Task: estimate the r2SCAN+rVV10 result for AuYTe₂ (Amm2).
Answer: volume of the conventional unit cell (8 atoms) 215.6 Å³ and volume per atom 26.95 Å³

Q: What does r2SCAN+rVV10 give for Al7InO12 (Pm)?
A: The volume of the conventional unit cell is 217.5 Å³ and the number of formula units Z is 1.

Task: estimate the MACE-MPA-0 (machine-learned potential) result for calcium orthostannate (Pbam).
Answer: unit-cell volume (Z = 2) 189.1 Å³

Task: estimate the LDA result for PbSiC2 (P3m1).
Answer: unit cell volume 110.2 Å³ and number of formula units Z 2